DFT results

Within r²SCAN+rVV10, KHgC₂N₂I (Cmcm) is found to have a unit-cell volume (Z = 4) of 670.0 Å³.
the lithium strontium iridium hydride LiSrIrH₆ (F4̄3m) was studied in r²SCAN, where its unit-cell volume (36 atoms) equals 391.1 Å³.
NiBi₂ intermetallic (Fm3̄m) was studied in r²SCAN+rVV10, where its unit-cell volume (Z = 4) equals 285.2 Å³.
Within GGA-PBEsol, hcp Ag (P63/mmc) is found to have a unit-cell volume (2 atoms) of 33.42 Å³.
the aluminum hafnium oxide AlHf₂O₃ (P1̄) was studied in r²SCAN, where its unit-cell volume equals 943.9 Å³ and its number of atoms in the cell equals 72.
Within r²SCAN, V₂Mn₃Co intermetallic (P4/mmm) is found to have a unit-cell volume of 75.84 Å³ and a number of formula units Z of 1.
Rb2GeCl3Br (Fmm2) was studied in GAM, where its unit-cell volume (Z = 4) equals 968.2 Å³ and its volume per atom equals 34.58 Å³.
Within r²SCAN, Cd2Zn3S2Te3 (R3m) is found to have a unit-cell volume (hexagonal axes) of 818.2 Å³ and a number of formula units Z of 3.
SrMn2SiP (P4/mmm) was studied in GGA-PBE, where its unit-cell volume equals 173.7 Å³ and its number of atoms in the cell equals 10.
tetragonal YLiF₄ was studied in rVV10, where its unit-cell volume (24 atoms) equals 291.8 Å³.
Within SevenNet-0 (machine-learned potential), SnSi₃Ge₄ (P4̄3m) is found to have a unit-cell volume of 187.1 Å³ and a number of formula units Z of 1.
Within r²SCAN, the sodium mercury phosphide NaHgP (P6₃/mmc) is found to have a unit-cell volume (6 atoms) of 138.0 Å³.
Within CHGNet 0.3.0 (machine-learned potential), the lanthanum titanium gallium oxide La₂TiGaO₆ (P4/mmm) is found to have a unit-cell volume (10 atoms) of 122.5 Å³ and a volume per atom of 12.25 Å³.
Within r²SCAN+rVV10, KNaF2 (Fd-3m) is found to have a unit-cell volume of 958.7 Å³, a number of formula units Z of 16 and a volume per atom of 14.98 Å³.
Within r²SCAN, RuP (Pnma) is found to have a unit-cell volume (Z = 4) of 107.8 Å³.
Within r²SCAN, EuO₂H (Pmn2₁) is found to have a unit-cell volume (8 atoms) of 93.12 Å³.
Within LDA, the zinc cadmium sulfide ZnCd₂S₃ (Cmc2₁) is found to have a unit-cell volume of 535.9 Å³ and a number of formula units Z of 4.
CuZr intermetallic (Cm) was studied in MEAM (force field), where its unit-cell volume equals 277.0 Å³ and its number of formula units Z equals 8.
the tantalum phosphide TaP (I4₁md) was studied in GGA-PBEsol, where its unit-cell volume equals 123.7 Å³ and its number of formula units Z equals 4.
ZnB₆N₆ (P1̄) was studied in r²SCAN, where its unit-cell volume equals 972.7 Å³ and its number of atoms in the cell equals 78.
the magnesium titanium vanadium oxide MgTiVO₄ (P4₁22) was studied in r²SCAN, where its unit-cell volume (28 atoms) equals 300.7 Å³.
TiHf₂GeO₈ (I4̄2m) was studied in r²SCAN, where its unit-cell volume equals 247.0 Å³ and its number of formula units Z equals 2.
Within r²SCAN, La₂AuAl₇ intermetallic (P4̄m2) is found to have a unit-cell volume (Z = 1) of 209.4 Å³.
Within HSE03, CdIn2S4 (P-42m) is found to have a unit-cell volume of 184.3 Å³ and a number of atoms in the cell of 7.
Within GGA-PBEsol, AgAlSeTe (Cc) is found to have a unit-cell volume (16 atoms) of 429.4 Å³.
Within PET-OMat-S (machine-learned potential), orthorhombic BeSiN2 (Pna21) is found to have a unit-cell volume (Z = 4) of 136.1 Å³.
Within MACE-MPA-0 (machine-learned potential), Si5C3Sn2 (Cm) is found to have a unit-cell volume (Z = 2) of 326.2 Å³.
Within MACE-MPA-0+D3(BJ) (machine-learned potential), wurtzite AlSb (P6₃mc) is found to have a unit-cell volume of 115.7 Å³ and a number of formula units Z of 2.
the calcium zirconium titanium oxide Ca₂ZrTiO₆ (Fm3̄m) was studied in SevenNet-0 (machine-learned potential), where its unit-cell volume equals 520.7 Å³, its number of atoms in the cell equals 40 and its volume per atom equals 13.02 Å³.
In₃Zn₂AlPt₃Ba₃ (Cm) was studied in r²SCAN, where its unit-cell volume (24 atoms) equals 640.9 Å³.
Within r²SCAN, the scandium gold germanide ScAu₂Ge (Cmcm) is found to have a unit-cell volume of 293.9 Å³ and a number of formula units Z of 4.
Within r²SCAN, GaO₃H₃ (R3̄) is found to have a unit-cell volume (hexagonal axes, 84 atoms) of 619.9 Å³.